Simulation summary

- ZnAl₁₀O₁₆ (space group R3m), vacant zinc site: r2SCAN with HSE06 band edges ZPL of the conduction-band-to-defect transition (initial charge state -1) 3.73 eV, reorganisation energy λ for electron capture by a centre of charge -1 1.31 eV, ⟨ħω⟩ (e⁻ capture, initial q = -1) 81 meV, lower bound on the Huang–Rhys factor S for electron capture in charge state -1 16.2, classical electron capture barrier for charge state -1 1.13 eV, free-to-bound emission peak (radiative electron capture, initial q = -1) 2.43 eV
- half-Heusler LuNiSb (space group F-43m), holes in the valence band: HSE06+SOC thermopower at 300 K for a doping level of 1e+18 cm⁻³ 396 μV/K, thermopower at 300 K for a doping level of 1e+19 cm⁻³ 214 μV/K, thermopower at 300 K for a doping level of 1e+20 cm⁻³ 83 μV/K
- Ni8Sn (space group I4/mmm), -3% biaxial strain in the (001) plane: HSE net magnetic moment μ 0.6 μB per atom
- Sr8As3PBr4 (space group R-3m): r2SCAN+rVV10 shifted to the HSE06 gap refractive index n (λ → ∞) 2.30, electronic dielectric constant 5.29, index of refraction at 589 nm 2.63, static electronic birefringence 0.023, Δn at 589 nm 0.158, E_onset (direct absorption, α = 1/μm) 2.24 eV
- Sc3SiSe2 (space group C2/c), (110) surface, ending in half a plane of Sc over Se: r²SCAN shift of the outer Sc atoms toward the vacuum, relative to the slab midplane -0.42 Å
- C₆H₇NO₃S (space group Pca2₁): r2SCAN+rVV10 shifted to the HSE06 gap E_onset (direct absorption, α = 1/μm) 5.52 eV, computed absorption onset energy minus bandgap 0.00 eV, E_onset (direct absorption, α = 10/μm) 5.60 eV, direct optical absorption coefficient α at λ = 589 nm 0.00 per μm, theoretical maximum power conversion efficiency of a 0.5 μm thick solar cell from direct absorption 0.0 %
- CaBiO(CO₃)F (space group Pcca), holes in the valence band: r2SCAN+SOC (remark: The holes are so heavy that they may hop rather than move in bands, which the calculation assumes) thermopower at 600 K for a doping level of 1e+18 cm⁻³ 835 μV/K, thermopower at 600 K for a doping level of 1e+19 cm⁻³ 636 μV/K, thermopower at 600 K for a doping level of 1e+20 cm⁻³ 438 μV/K, thermopower at 600 K for a doping level of 1e+21 cm⁻³ 238 μV/K
- rhombohedral strontium cyanamide (01-12) deposited on tetragonal copper indium sulfide (110): r2SCAN+rVV10 with HSE06 band edges band offset VBM(SrCN₂) − VBM(CuInS₂) -1.63 eV, band offset CBM(SrCN₂) − CBM(CuInS₂) 1.59 eV
- SrNi4P2 (space group P42/mnm): vdW-DF-cx near-Fermi-level density of states (DOS, window half-width ≈ 0.4 eV) 0.750 states/eV per atom
- Mg on c-BN(001): r²SCAN areal energy density of the interface 2.84 J/m^2
- ordered In₀.₅Ga₀.₅N (space group I-42d): HSE06 with spin-orbit coupling where it matters, averaged at 300 K, over all directions average effective mass of holes with the HSE06 hybrid functional 0.94 mₑ
- TiCl2 (space group C2/m), sheet, 1 layer: rev-vdW-DF2 computed Eg 0.3 eV